| crystal | space group | theory | remark | E_form [eV/atom] |
|---|---|---|---|---|
| Np-Pt compound NpPt3 | P6_3/mmc | DFT-r2SCAN | - | -0.90 |
| KScTe2O8 | C2/c | DFT-r2SCAN | - | -1.81 |
| potassium europium iodide (K6EuI8) | Fm-3m | r2SCAN+rVV10 | - | -1.72 |
| Au8Ge3Bi3 | C2/m | DFT-r2SCAN | - | 0.07 |
| RbAcPdO3 | C2/m | DFT-r2SCAN | - | -2.13 |
| Nb2Ru3In2 | R-3m | DFT-r2SCAN | - | -0.28 |
| Mn-Co compound MnCo3 | I4/mmm | DFT-r2SCAN | - | 0.03 |
| zinc tungsten nitride (Zn3WN4) | P-43m | DFT-r2SCAN | - | -0.39 |
| LuMg2 Laves phase | - | DFT-r2SCAN | - | -0.05 |
| Ag3ClI2 | Imm2 | DFT-HSE06 | doubtful: it includes the strain energy of another functional's geometry | -0.50 |
| BaLaCuCmO5 | Cmmm | r2SCAN+U | - | -2.91 |
| Pb3Ta2O8 | R-3m | r2SCAN+rVV10 | - | -2.19 |
| Ba-Sr-Pd-Ag compound BaSrPdAg | Amm2 | DFT-r2SCAN | - | -0.43 |
| Hf3Ir2Zn | Cmmm | DFT-r2SCAN | - | -0.74 |
| cobalt nickel silicide (Co7NiSi16) | Fm-3m | DFT-PBEsol | - | -0.58 |
| CaCuGe2O6 | C2/c | DFT-r2SCAN | - | -1.91 |